Simulation summary

Crystal; Symmetry; System; Method; Remark; Result; observed
Zn3AgPt4; No. 139; -; PBEsol; -; ΔE_f -0.41 eV per atom; -
NiCo3Te8; R-3m; -; r2SCAN+rVV10; -; "ε″ (interband, 3 eV) 9.5; ε″ (interband, 5 eV) 7.9"; -
CuHg2GaSe4; I-42m; -; PET-OMAD-S (machine-learned potential); -; "lowest ω_opt(Γ) (< 0 if imaginary) 29.25 cm^-1; isotropic average of the lattice thermal conductivity tensor at room temperature 1.138 W m⁻¹ K⁻¹; basal-plane (⊥ c) lattice thermal conductivity at room temperature 1.298 W m⁻¹ K⁻¹; c-axis component of the lattice thermal conductivity tensor at room temperature 0.819 W m⁻¹ K⁻¹; average κ_L at room temperature (isotopically pure) 1.144 W m⁻¹ K⁻¹"; -
fluorite-type Sn2Pt; No. 225; -; vdW-DF; doubtful; electronic density of states near the Fermi level (within about 0.4 eV) 0.440 states/eV per atom; -
AcNiLiF6; No. 149; -; r2SCAN+U; -; calculated band gap 5.47 eV; -
brownmillerite-type dicalcium aluminate; -; Li_Ca center; r2SCAN with HSE06 band edges; further charges may be stable; "number of unpaired electrons (q = 0) 1; number of unpaired electrons (q = -1) 0.00"; -
SnSr3O4; No. 38; -; PBEsol; -; "lowest ω_opt(Γ) (< 0 if imaginary) -215.5 cm^-1; ε_∞ (isotropic average) 5.257; isotropically averaged refractive index n(λ → ∞) 2.293"; -
UFeBa3S6; No. 167; -; r2SCAN+rVV10; -; "mean Ba Bader volume 25.9 Å^3; mean Fe Bader volume 10.9 Å^3; mean U Bader volume 21.0 Å^3; mean S Bader volume 28.5 Å^3"; -
Bi12SiO20; I23; on the r2SCAN structure; G0W0@r2SCAN, plus r2SCAN's shift by spin-orbit coupling; -; calculated band gap 3.48 eV; band gap = 3.25 eV (300 K, photocurrent excitation)
AgTlRbBr6; No. 5; -; r2SCAN+rVV10; -; "E_hull 59 meV atom⁻¹; atomisation energy per atom 2.47 eV per atom; D_calc 4.61 g/cm³; DFT+SOC formation energy -0.768 eV per atom"; -
Pd5Zr; No. 65; -; r2SCAN; -; lowest ω_opt(Γ) (< 0 if imaginary) 117.2 cm^-1; -
zinc germanium phosphide (100)/cubic zinc sulfide (100), coincidence cell 2; -; -; r2SCAN+rVV10 with HSE06 band edges; -; "ΔE_v (film relative to the substrate) 1.56 eV; ΔE_c (film relative to the substrate) 0.0221 eV"; -
tetragonal indium monotelluride; -; electron carriers; r2SCAN + SOC; The undoped crystal's own electrons and holes change the coefficient by 10 μV/K or more up to 10¹⁹ per cm³ at 300 K, up to 10²⁰ at 600 K and up to 10²⁰ at 900 K, and the second set's often at heavier doping and lower temperature too. Those values hang on the overlap, and on giving electrons and holes the same relaxation time. r2SCAN can close a real gap. HSE06 gives these bands a gap of 0.15 eV; "maximum PF/τ at room temperature 14 ×10¹⁰ W/(m K² s); maximum PF/τ at 600 K 40 ×10¹⁰ W/(m K² s); maximum PF/τ at 900 K 65 ×10¹⁰ W/(m K² s)"; -
CuAl2-type iron digermanide; -; +3% shear strain between [110] and [001]; PBEsol+DMFT; -; "largest long-lived d-shell local moment in the paramagnetic state 0.806 μB; largest instantaneous d-shell moment m_inst 1.832 μB; quasiparticle mass enhancement 2.289"; -
C10H8Cl4O6Pb; No. 15; -; r2SCAN+rVV10 shifted to the HSE06 gap; -; "refractive index (589 nm, 17° from c) 1.66; n_b(589 nm) 1.78; refractive index at 589 nm in a direction 10° from the a axis 1.84"; -
WTl2OCl5; No. 107; -; r2SCAN+U+rVV10 shifted to the HSE06 gap; -; "n_o(589 nm) 2.25; refractive index n in the crystallographic c direction at λ = 589 nm 2.31"; -